Simulation summary

monoclinic BaSrO4 [C2/m] was studied in DFT-r2SCAN, where its calculated band gap equals 3.28 eV.
Sc2Br3 [C2/m] was studied in r²SCAN+rVV10, where its ⟨q_Bader⟩(Br) equals -0.72 e.